First-principles data

Ni2Hf2GeTe5 in R-3m by r2SCAN+rVV10 (remark: the magnetic order is undecided) -> net magnetization 0.01 μB per atom
Ti6C4Sb in No. 63 by r2SCAN -> Ti 3d partial density of states at the Fermi level per eV per Ti atom 0.44, C 2p partial density of states at the Fermi level per eV per C atom 0.049, Sb 5s partial density of states at the Fermi level per eV per Sb atom 0.004, Sb 5p partial density of states at the Fermi level per eV per Sb atom 0.14
PtNa2O3 in No. 70, holes by HSE06 + SOC -> Seebeck coefficient α for a doping density of 1e+18/cm³ at 900 K 818 uV/K, Seebeck coefficient α for a doping density of 1e+19/cm³ at 900 K 619 uV/K, Seebeck coefficient α for a doping density of 1e+20/cm³ at 900 K 421 uV/K, Seebeck coefficient α for a doping density of 1e+21/cm³ at 900 K 224 uV/K
Sn4CuCa in No. 63 by r2SCAN -> elastic constant C44 7.5 GPa, elastic constant C55 14.5 GPa, elastic constant C66 23.7 GPa
Ga2GeSe in No. 122, temperature: 600, bands: hse06, doping: 20 by Boltzmann transport with scattering in proportion to the density of states (r2SCAN's bands fitted to HSE06's, with spin-orbit coupling) -> thermopower at 600 K for electron doping of 10²⁰ cm⁻³ in the DOS scattering model 49 uV/K, Seebeck coefficient α at 600 K for 10²⁰ cm⁻³ hole doping with relaxation time τ ∝ 1/DOS 161 uV/K
UPaO4 in No. 141 by r2SCAN+U -> DOS effective mass m_d* of the conduction band 3.5 m0, N_c at 300 K 1.6e+20 per cm³, ΔE to next CB (same spin) 0.15 eV, energy separation to the opposite-spin conduction band minimum 0.19 eV, hole effective mass 7.3 m0, m*_DOS,h 11 m0
SnInCo2Ir2Hf2 in No. 115 by PET-OMat-S (machine-learned potential) -> stiffness matrix element C44 65.45 GPa, Poisson's ratio (Voigt–Reuss–Hill average) 0.338, longitudinal wave speed c_L in a polycrystal 4.113 km/s, polycrystalline transverse sound velocity 2.035 km/s, Debye temperature (elastic) 265.3 K
MgBaPH in No. 186, -3% biaxial strain in the (0001) plane by PBEsol -> V/N 21.5 Å³/atom
CuLa2N2F2 in No. 139, at 600 K by r2SCAN (remark: metallic, and in good metals electrons carry most of the heat; the lattice part leaves out scattering by electrons, so may be too high) -> lattice heat conductivity 2.7 W/mK, k_L (no isotope scattering) 2.7 W/mK, κ_lat (grain size 100 nm) 2.3 W/mK, lattice component of thermal diffusivity 1.0 mm²/s, C_V per unit volume 2.69 MJ/(m³ K), specific-heat-weighted anharmonic phonon linewidth in percent of frequency 7.1
Ti6Mn23 in Fm-3m by r2SCAN -> bulk modulus B_0 76 GPa
ScSH in No. 187, (11-20) face, 6.9 Å film by PET-OMAD-S (machine-learned potential) -> surface energy γ 1.38 J m⁻²
ordered Mg0.5Zn0.5MnO3 in No. 146 by r2SCAN+U -> rms atomic displacement of magnesium per Cartesian direction at 298 K 0.070 Å, rms atomic displacement of zinc per Cartesian direction at 298 K 0.075 Å, rms atomic displacement of manganese per Cartesian direction at 298 K 0.054 Å, rms atomic displacement of oxygen per Cartesian direction at 298 K 0.069 Å